PdOsAs (F-43m)
functional: r2SCAN+rVV10
unit cell volume (Z = 4): 189.3 Å³
volume per atom: 15.77 Å³

BiAs3S6 (P21/m)
functional: HSE06+D3
volume of the conventional unit cell (20 atoms): 450.8 Å³